Calculations on Fe₄Cu₃GdO₁₂ (Im3̄, no. 204) with r2SCAN+U yield a mean Gd on-site force constant of 129 N/m, a mean Cu on-site force constant of 359 N/m, a mean Fe on-site force constant of 238 N/m and a mean O on-site force constant of 204 N/m.
With r2SCAN, we obtain for MnLu₂S₄ (Fd3̄m, no. 227) a mean Lu on-site force constant of 147 N/m, a mean Mn on-site force constant of 91 N/m and a mean S on-site force constant of 117 N/m.
Calculations on Ag₆SiO₈Se (I4₁/amd, no. 141) with r2SCAN yield a mean Ag on-site force constant of 86 N/m, a mean Si on-site force constant of 616 N/m, a mean Se on-site force constant of 887 N/m and a mean O on-site force constant of 244 N/m.
With r2SCAN, we obtain for Ti₂CrAl₂CuS₈ (Cm, no. 8) a mean Cu on-site force constant of 90 N/m, a mean Al on-site force constant of 148 N/m, a mean Cr on-site force constant of 169 N/m, a mean Ti on-site force constant of 165 N/m and a mean S on-site force constant of 156 N/m.
Calculations on AuNiAgF₆ (P3̄1c, no. 163) with r2SCAN+U yield a mean Ag on-site force constant of 71 N/m, a mean Ni on-site force constant of 220 N/m, a mean Au on-site force constant of 320 N/m and a mean F on-site force constant of 91 N/m.
Calculations on tapiolite ferrous tantalate with r2SCAN+U yield a mean Fe on-site force constant of 136 N/m, a mean Ta on-site force constant of 449 N/m and a mean O on-site force constant of 225 N/m.
With r2SCAN+rVV10, we obtain for Pd(NO₃)₂ (palladium dinitrate) (P2₁/c, no. 14) a mean Pd on-site force constant of 351 N/m, a mean N on-site force constant of 901 N/m and a mean O on-site force constant of 403 N/m.
Calculations on C₅H₈F₄N₂O (C2/c, no. 15) with r2SCAN+rVV10 yield a mean C on-site force constant of 794 N/m, a mean H on-site force constant of 229 N/m, a mean O on-site force constant of 396 N/m, a mean N on-site force constant of 495 N/m and a mean F on-site force constant of 183 N/m.
Calculations on Sc2Se2S (C2/m) with r2SCAN yield a mean Sc on-site force constant of 122 N/m, a mean Se on-site force constant of 108 N/m and a mean S on-site force constant of 114 N/m.
Calculations on SrMg₃C₄O₁₂ (R32, no. 155) with r2SCAN yield a mean Sr on-site force constant of 145 N/m, a mean Mg on-site force constant of 156 N/m, a mean C on-site force constant of 920 N/m and a mean O on-site force constant of 412 N/m.
With r2SCAN+rVV10, we obtain for Ca₃Sr₂As₄ (P2₁/c, no. 14) a mean Sr on-site force constant of 70 N/m, a mean Ca on-site force constant of 76 N/m and a mean As on-site force constant of 87 N/m.
With r2SCAN+rVV10, we obtain for C₁₀H₁₂CdN₄O₄ (P1̄, no. 2) a mean Cd on-site force constant of 135 N/m, a mean C on-site force constant of 826 N/m, a mean O on-site force constant of 403 N/m, a mean N on-site force constant of 746 N/m and a mean H on-site force constant of 225 N/m.
Calculations on corundum-type Nb₂Mg₄O₉ with r2SCAN yield a mean Mg on-site force constant of 162 N/m, a mean Nb on-site force constant of 547 N/m and a mean O on-site force constant of 223 N/m.
With r2SCAN, we obtain for GeSiS4 (I-4) a mean Ge on-site force constant of 257 N/m, a mean Si on-site force constant of 305 N/m and a mean S on-site force constant of 164 N/m.
Calculations on CoTa₄P (P4/mcc, no. 124) with r2SCAN yield a mean Ta on-site force constant of 201 N/m, a mean Co on-site force constant of 225 N/m and a mean P on-site force constant of 188 N/m.
Calculations on Sm2(CN2)3 (C2/m) with r2SCAN yield a mean Sm on-site force constant of 195 N/m, a mean C on-site force constant of 881 N/m and a mean N on-site force constant of 503 N/m.
With r2SCAN, we obtain for WSnCu₆Se₈ (F4̄3m, no. 216) a mean Cu on-site force constant of 77 N/m, a mean Sn on-site force constant of 177 N/m, a mean W on-site force constant of 381 N/m and a mean Se on-site force constant of 146 N/m.
With r2SCAN, we obtain for chalcopyrite silver aluminum diselenide a mean Ag on-site force constant of 45 N/m, a mean Al on-site force constant of 168 N/m and a mean Se on-site force constant of 136 N/m.
With r2SCAN+rVV10, we obtain for Mg3MnSe4 (Pmn21) a mean Mg on-site force constant of 98 N/m, a mean Mn on-site force constant of 103 N/m and a mean Se on-site force constant of 113 N/m.
With r2SCAN+U, we obtain for MnPO4·H2O (C2/c) a mean Mn on-site force constant of 344 N/m, a mean H on-site force constant of 248 N/m, a mean P on-site force constant of 970 N/m and a mean O on-site force constant of 390 N/m.
With r2SCAN+rVV10, we obtain for michenerite (PdBiTe) a mean Bi on-site force constant of 106 N/m, a mean Pd on-site force constant of 111 N/m and a mean Te on-site force constant of 104 N/m.
With r2SCAN, we obtain for ZnC₄O₄·2H₂O (C2/c, no. 15) a mean Zn on-site force constant of 132 N/m, a mean H on-site force constant of 265 N/m, a mean C on-site force constant of 820 N/m and a mean O on-site force constant of 472 N/m.
Calculations on AgInS₂O₈ (C2/m, no. 12) with r2SCAN yield a mean Ag on-site force constant of 43 N/m, a mean In on-site force constant of 268 N/m, a mean S on-site force constant of 1212 N/m and a mean O on-site force constant of 362 N/m.
With r2SCAN+U, we obtain for Ni(VO)2(PO4)2·4H2O (I4/m) a mean Ni on-site force constant of 217 N/m, a mean V on-site force constant of 573 N/m, a mean H on-site force constant of 268 N/m, a mean P on-site force constant of 988 N/m and a mean O on-site force constant of 410 N/m.
With r2SCAN, we obtain for RhCoMnGe (F4̄3m, no. 216) a mean Mn on-site force constant of 184 N/m, a mean Co on-site force constant of 132 N/m, a mean Rh on-site force constant of 188 N/m and a mean Ge on-site force constant of 146 N/m.
Calculations on CaLaMgAl₂Si₃O₁₃H (P2₁/m, no. 11) with r2SCAN yield a mean O on-site force constant of 319 N/m.
With r2SCAN, we obtain for Y4C7 (P21/c) a mean Y on-site force constant of 162 N/m and a mean C on-site force constant of 411 N/m.
Calculations on Lu₂GeO₅ (P2₁/c, no. 14) with r2SCAN yield a mean Lu on-site force constant of 248 N/m, a mean Ge on-site force constant of 583 N/m and a mean O on-site force constant of 234 N/m.
Calculations on C₈H₁₆N₂O₈S₂ (P1̄, no. 2) with r2SCAN+rVV10 yield a mean C on-site force constant of 825 N/m, a mean H on-site force constant of 220 N/m, a mean O on-site force constant of 449 N/m, a mean N on-site force constant of 981 N/m and a mean S on-site force constant of 285 N/m.
With r2SCAN, we obtain for BiYO₄ (C2/c, no. 15) a mean Y on-site force constant of 207 N/m, a mean Bi on-site force constant of 429 N/m and a mean O on-site force constant of 179 N/m.
With r2SCAN, we obtain for Cd₂P₃I (C2/c, no. 15) a mean Cd on-site force constant of 70 N/m, a mean P on-site force constant of 195 N/m and a mean I on-site force constant of 47 N/m.
Calculations on YAl3N4 (Cm) with r2SCAN yield a mean Y on-site force constant of 363 N/m, a mean Al on-site force constant of 279 N/m and a mean N on-site force constant of 276 N/m.